{"formula": "ScZr2NbGa2", "sg": "P-3m1", "xc": "DFT-r2SCAN", "cell volume (Z = 1) [Å³]": 115.4}